CuIn2Se3S [P1] by r²SCAN+rVV10 → Cu 3d partial density of states at the Fermi level per eV per Cu atom 1.31, In 5s partial density of states at the Fermi level per eV per In atom 0.014, In 5p partial density of states at the Fermi level per eV per In atom 0.063, Se 4p partial density of states at the Fermi level per eV per Se atom 0.96, S 3p partial density of states at the Fermi level per eV per S atom 0.59
SrLaON [P4/mmm] by HSE06 → optical permittivity ε_opt 5.67, real part of the refractive index 2.38, optical birefringence 0.246, reflectivity below the band gap 0.167, electronic part of the polarisability (α_el) 10.4 Å³ per formula unit
brownmillerite-type Ca2MnFeO5 by HSE06 → theoretical smallest direct band-gap energy E_g,dir 2.94 eV
L12 MnNi3 [Pm-3m] by PBEsol+DMFT at 600 K with a fixed double counting → DMFT magnetic-ion character of the band-edge states (lesser of the two edge values, 0 if there is no gap or a broad band defines it) 0.00 %
Ir7Ga3 [C2/m] by r2SCAN → average DOS within approximately ±0.2 eV of the Fermi level 0.917 states/eV per atom
MnNi4Ga3 [R-3m] by PET-OMat-S (machine-learned potential) → G_Hill 36.50 GPa, E_VRH 101.3 GPa, second-order elastic constant C11 242.2 GPa, second-order elastic constant C12 114.8 GPa, second-order elastic constant C13 92.75 GPa, second-order elastic constant C33 261.5 GPa
SrNiMnGe2 [I-4m2], -1% biaxial strain in the (110) plane by GAM (remark: doubtful) → total energy per atom referenced to zero strain 1.894 meV/atom, avg. in-plane stress (+ = tension) -1.239 GPa
pyrite-type PtAs2(100)/orthorhombic Zn2SnO4(001) [spinel (100)] stack by r²SCAN+rVV10 → work of separation per unit area 1.19 J/m², minimum distance across the interface d_min 1.82 Å, interfacial dipole energy 1.23 eV